With PET-OMat-S+D3(BJ) (machine-learned potential), we obtain for NaCl-type calcium selenide a unit-cell volume of 202.8 Å³, a number of atoms in the cell of 8 and a volume per atom of 25.35 Å³.
With DFT-r2SCAN, we obtain for Hf2Au [I4/mmm] a unit-cell volume (6 atoms) of 121.7 Å³.
With DFT-HSE06, we obtain for cubic Ca5Mg3Si4 [P-43m, No. 215] a unit-cell volume (12 atoms) of 322.1 Å³.
With PET-OMat-S (machine-learned potential), we obtain for tetragonal AgAlGaLiS4 [I-4, No. 82] a unit-cell volume of 334.1 Å³ and a number of formula units Z of 2.